Computed values

formula  space group  functional  remark  mixing enthalpy with respect to P-4m2 Zr2NiPtGe2 and P-4m2 Hf2NiPtGe2 [meV/atom]
Pt3Ni3Zr4Hf2Ge6  P-4m2  DFT (PBE)  doubtful: it includes the strain energy of another functional's geometry  -0.699